First-principles data

AlAgSeS (Cc) | derived from G₀W₀@HSE06 | G₀W₀ quasiparticle gap opening relative to HSE06: 0.53 eV
K8Pb2O9 (P1) | derived from G₀W₀@HSE06 | G₀W₀ quasiparticle gap opening relative to HSE06: 1.63 eV